Calculated properties

NiHfS2 (space group P2_1/m); r²SCAN; cell volume V 135.1 Å³; number of atoms in the cell 8; volume per atom 16.89 Å³